Ti₅Sn₂H₈ (titanium tin hydride) (P4/mmm, No. 123); anisotropic Eliashberg theory in PBEsol; superconducting temperature by anisotropic Eliashberg theory 0.8 K